DFT results

We ran mBEEF on tetragonal PtIr2Ti3 (P4/mmm) (+2.4% biaxial strain parallel to (001)) and found that its volume is 15.0 Å³/atom. We ran r2SCAN+U+rVV10 on monoclinic MnTl5Br8 (C2) and found that its electron density of states mass is 5.5 m_e, its effective density of conduction states at 300 K is 3.2e+20 per cm³, its distance to the next conduction band of its spin is 0.00 eV, its hole mass is 3.1 m_e, its hole density of states mass is 5.1 m_e and its effective density of valence states at 300 K is 2.9e+20 per cm³. When rhombohedral MoLiO2 (R-3m) (calculated at 600 K) is calculated with r2SCAN+U, the median free path (heat carriers) is 2.7 nm, the median speed (heat carriers) is 3.4 km/s and the median lifetime (heat carriers) is 0.79 ps. When cubic Be4RuMn (F-43m) is calculated with DFT-r2SCAN, the states at the Fermi level is 0.24 per eV per atom. We ran DFT-HSE06 on cubic AlOsNbMg (F-43m) and found that its calculated least direct gap is 1.52 eV, its calculated band gap with spin-orbit coupling is 0.71 eV and its calculated least direct gap with spin-orbit coupling is 1.46 eV. We ran DFT-r2SCAN on rhombohedral Sc8NSe3S3 (R-3m) and found that its states at the Fermi level is 0.40 per eV per atom. We ran revPBE+D3 on monoclinic Ga2BaSi2O8 (C2/c) and found that its formation energy is -2.49 eV/atom. We ran r2SCAN+rVV10 on monoclinic SbAsO4 (P21/m) and found that its exfoliation energy is 29.4 meV/Å², its exfoliation energy is 81 meV/atom and its layer ionisation energy is 6.99 eV. We ran DFT-r2SCAN on orthorhombic CrYB4 (Pbam) and found that its permittivity at 633 nm (ε1) is 9.7 and its permittivity at 633 nm (ε2) is 21. When tetragonal Al8Cu4Nd (I4/mmm) is calculated with DFT-r2SCAN, the elastic constant (C11) is 207 GPa, the elastic constant (C12) is 68.0 GPa, the elastic constant (C13) is 61.6 GPa, the elastic constant (C33) is 206 GPa, the elastic constant (C44) is 70.0 GPa and the elastic constant (C66) is 80.4 GPa. When tetragonal TbSb2O4Cl (P4/mmm) is calculated with r2SCAN shifted to the HSE06 gap, the refractive index at 589 nm (across c) is 2.46 and the refractive index at 589 nm (along c) is 2.39. When Li3La2CeS6 (C2/m) is calculated with DFT-r2SCAN, the volume is 23.1 Å³/atom.